NaAg3F4 (space group Pmmn) by hybrid DFT (HSE06) → computed least direct gap 2.63 eV, computed band gap with spin-orbit coupling 1.92 eV
V2Sn3S6Se4 (space group P3m1) by rev-vdW-DF2 → volume 22 Å³/atom